orthorhombic Ba6MgZn5 intermetallic (Cmmm) by DFT-r2SCAN → volume of the unit cell 842.2 Å³, number of atoms in the cell 24
rhombohedral Na2LiRh3S6 (sodium lithium rhodium sulfide) (R-3) by DFT-PBEsol → unit cell volume (hexagonal axes) 609.7 Å³, number of atoms in the cell 36, volume per atom 16.94 Å³
CdCN2 (R-3m) by DFT-PBEsol → unit cell volume (hexagonal axes) 156.2 Å³, number of formula units Z 3, volume per atom 13.02 Å³
TiRuO4 (Pbcn) by r2SCAN+U → unit cell volume (Z = 4) 251.0 Å³
monoclinic Ba2Ni intermetallic (C2/m) by r2SCAN+rVV10 → volume of the conventional unit cell (Z = 4) 520.6 Å³, volume per atom 43.38 Å³
Cr20O29S (C2) by r2SCAN+U → cell volume V (100 atoms) 993.0 Å³
rhombohedral KLiTaNbO6 (R3) by revPBE (remark: doubtful) → unit cell volume (hexagonal axes) 404.0 Å³, number of formula units Z 3
triclinic C4H4AlI3N2 (P-1) by r2SCAN+rVV10 → unit cell volume 535.9 Å³, number of atoms in the cell 28
monoclinic LuHfZr2N4 (lutetium hafnium zirconium nitride) (P2/m) by DFT-PBEsol → unit cell volume (8 atoms) 95.30 Å³
cubic ScAgNiSn intermetallic (F-43m) by DFT-r2SCAN → cell volume V 274.2 Å³, number of atoms in the cell 16, volume per atom 17.14 Å³
Sr2Pd2Au2Si3Ge (C2) by DFT (LDA) → volume of the conventional unit cell 373.1 Å³, number of formula units Z 2
tetragonal AgCuGa2Se4 (silver copper gallium selenide) (I-4) by MACE-MPA-0+D3(BJ) (machine-learned potential) → cell volume V (Z = 2) 371.1 Å³, volume per atom 23.19 Å³
Sr2MnOS3 (P1) by DFT-r2SCAN → unit cell volume 1760 Å³, number of atoms in the cell 77
half-Heusler HfPdSn by DFT-r2SCAN → volume of the conventional unit cell 253.0 Å³, number of formula units Z 4
tetragonal BaAu2Bi2 intermetallic (I4/mmm) by r2SCAN+rVV10 → unit cell volume (Z = 2) 284.9 Å³
LiNi2ZnB2 (P6222) by DFT-r2SCAN → unit cell volume (Z = 3) 180.7 Å³, volume per atom 10.04 Å³
rhombohedral CoPd3 intermetallic (R-3m) by GAM → unit cell volume (hexagonal axes) 179.6 Å³, number of formula units Z 3, volume per atom 14.96 Å³
cubic TiRh7 intermetallic (Fm-3m) by r2SCAN+SOC → cell volume V 442.0 Å³, number of atoms in the cell 32, volume per atom 13.81 Å³
B2 ruthenium aluminide (Pm-3m) by SCAN → conventional cell volume (2 atoms) 26.10 Å³, volume per atom 13.05 Å³
orthorhombic ZrPtSi2 (zirconium platinum silicide) (Pmma) by PET-OMat-S (machine-learned potential) → cell volume (Z = 2) 133.0 Å³
Pd16BeBi7 (P-1) by DFT-r2SCAN → volume of the conventional unit cell (24 atoms) 434.2 Å³, volume per atom 18.09 Å³
tetragonal Sr2LaSiCl3 (P4/mmm) by DFT-r2SCAN → unit cell volume (Z = 1) 223.4 Å³
tetragonal TaVC2 (tantalum vanadium carbide) (P4/mmm) by DFT-r2SCAN → conventional cell volume 40.83 Å³, number of formula units Z 1
A15 Ta3Pt by SCAN → cell volume V (Z = 2) 133.9 Å³
tetragonal CoPt6In intermetallic (P4/mmm) by DFT (LDA) (remark: not the ground state) → unit cell volume (8 atoms) 117.3 Å³
cubic Cs2KMoCl6 (cesium potassium molybdenum chloride) (Fm-3m) by DFT-PBEsol → unit-cell volume 1229 Å³, number of atoms in the cell 40
trigonal In19P15Te6 (P31m) by r2SCAN+rVV10 → conventional cell volume (40 atoms) 1110 Å³
Ca2RuPdH6 (Fm-3m) by DFT-r2SCAN → unit-cell volume 396.4 Å³, number of formula units Z 4
orthorhombic carbon dioxide (Pbcn) by PET-OMAD-S+D3(BJ) (machine-learned potential) → unit cell volume 180.2 Å³, number of atoms in the cell 12, volume per atom 15.02 Å³
CuBr-IV (P4/nmm) by DFT (LDA) → volume of the unit cell (Z = 2) 79.44 Å³
orthorhombic nickel monosilicide (Pmmn) by DFT-r2SCAN → volume of the unit cell 45.26 Å³, number of atoms in the cell 4
trigonal CdZnSSe (P3m1) by PET-OMAD-S (machine-learned potential) → cell volume V 188.0 Å³, number of formula units Z 2